Computed values

r²SCAN gives Hf3Ti2As3 [P63/mcm] a reflectance (λ = 450 nm) of 46 %, a reflectance (λ = 550 nm) of 53 %, a reflectance (λ = 633 nm) of 51 % and a reflectance (λ = 650 nm) of 52 %.
r²SCAN predicts that Sc6CS3 [P21/c] has a ΔH_f of -1.37 eV/atom.
r2SCAN+U gives Li4MnHfO6 [C2] an onset of opposite-spin states below the top of the valence band of 0.08 eV and an absolute difference between majority- and minority-spin CBM energies of 0.85 eV.
r²SCAN gives PtCuAuIn [I-4m2] a mean ε2 over 800–2500 nm (interband only, no Drude term) of 20.
r²SCAN predicts that V6AlGe [Pm-3] has a distance between nearest vanadium atoms of 2.38 Å, a distance between the nearest vanadium and aluminum atoms of 2.66 Å and a distance between the nearest vanadium and germanium atoms of 2.66 Å.
r2SCAN+rVV10 with HSE06 band edges predicts that As on S's site in Ga2TeS4 [I4/m] has an unpaired-spin count for q = +1 of 0.00, an unpaired-spin count for q = 0 of 1 and an unpaired-spin count for q = -1 of 0.00.
r²SCAN predicts that CaLaCu2Si2 [P-3m1] has a Ca-3d N(E_F) per eV per Ca atom of 0.18, a La-5d N(E_F) per eV per La atom of 0.31, a La-4f N(E_F) per eV per La atom of 0.062, a Cu-3d N(E_F) per eV per Cu atom of 0.12 and a Si-3p N(E_F) per eV per Si atom of 0.53.
r2SCAN+rVV10 predicts that CsSbH2Cl8 [P-1] has a hole effective mass perpendicular to the bc plane of 3.3 m_0, a m_h* at 15° from [011] of 9.2 m_0 and a m_h* at 2° from [01−1] of 14 m_0.
r²SCAN predicts that YCuZnAl [F-43m] has a CIELAB lightness of 81, a CIELAB a* of -2, a CIELAB b* of 5 and a CIELAB chroma C* of 6.
r²SCAN predicts that Y3C2Sb [P63/mmc] has a density of states at the Fermi level with spin-orbit coupling of 0.54 per eV per atom.
r2SCAN with spin–orbit coupling predicts that ordered CuIn0.5Al0.5SeS [P1] has a r2SCAN E_g w/ SOC of 0.91 eV.
r2SCAN+rVV10 gives Rb3CePu2S6 [C2/m] a ΔE_hull of 0.0 meV atom⁻¹, an E_coh of 4.74 eV/atom, a mass density of 5.18 g/cm^3 and a SOC-corrected formation energy of -2.000 eV/atom.
r²SCAN gives CaRu2Zn2B [P4/mmm] a ρ × λ (worst axis) of 18.2 ×10⁻¹⁶ Ω m² and a current spin polarization of -7 %.
r²SCAN predicts that NiPd3Sb8 [R-3] has an average QTAIM charge of Ni of -0.25 e, an average QTAIM charge of Pd of -0.54 e and an average QTAIM charge of Sb of 0.23 e.
r2SCAN and r2SCAN+rVV10 predicts that Ag2AlAsSe4 [I-4] has a largest electronic linear electro-optic coefficient r^el of 3.18 pm/V.
r2SCAN+rVV10 gives C30H30N4O8 [P-1] a ΔE_hull of 166 meV atom⁻¹, an E_coh of 5.05 eV/atom and a mass density of 1.51 g/cm^3.